First-principles data

In₂SeTe₃Zn (P1), N_Te, 1a (0.39, 0.36, 0.73) / r²SCAN+rVV10 with HSE06 band edges (remark: further charges may be stable) / photoluminescence linewidth at 300 K for recombination of a conduction-band electron with the defect in charge state 0: 0.28 eV
N₂OSi₂ (Cmc2₁), As_N / HSE06 (remark: further charges may be stable) / photoluminescence linewidth at 300 K for recombination of a conduction-band electron with the defect in charge state +1: 0.68 eV
2H-Se₂W, W_Se / HSE06 / photoluminescence linewidth at 300 K for recombination of a conduction-band electron with the defect in charge state +1: 0.16 eV
Ba2Ge2Te5 (Pna21), Sb on Te's site, site 4a at 0.06 0.68 0.95 / r²SCAN+rVV10 with HSE06 band edges / photoluminescence linewidth at 300 K for recombination of a conduction-band electron with the defect in charge state 0: 0.24 eV
wolframite-type O₄ScTa, Oᵢ / HSE06 / photoluminescence linewidth at 300 K for recombination of a conduction-band electron with the defect in charge state +1: 0.85 eV
cubic Sc2O3 (Ia-3), interstitial W / DD-RSH-CAM (remark: further charges may be stable) / photoluminescence linewidth at 300 K for recombination of a valence-band hole with the defect in charge state +2: 0.64 eV
HgS₃Zn₂ (Fdd2), F_S, Wyck. 16b, frac. coords. 0.02 0.42 0.62 / r²SCAN with HSE06 band edges / photoluminescence linewidth at 300 K for recombination of a valence-band hole with the defect in charge state -1: 0.39 eV
Sr2GaNbO6 (I4/m), N on O's site, site 4e at 0 0 0.25 / r²SCAN with HSE06 band edges / photoluminescence linewidth at 300 K for recombination of a conduction-band electron with the defect in charge state 0: 0.72 eV